Computed values

tetragonal Fe5Co (P4/mmm)
functional: r2SCAN with spin–orbit coupling
magnetocrystalline anisotropy K: -0.15 MJ/m³
MCA energy: -0.011 meV per magnetic atom
total spin magnetisation (μ₀M_spin): 2.52 T